First-principles data

formula & symmetry & theory & result \\
\hline
YSc2Mg & Immm & r2SCAN & unit-cell volume (8 atoms) 210.5 Å³ \\
Cu$_{3}$AuMg$_{2}$ & R$\bar{3}$m, No. 166 & LDA & unit cell volume (hexagonal axes) 261.7 Å³; number of atoms in the cell 18; volume per atom 14.54 Å³ \\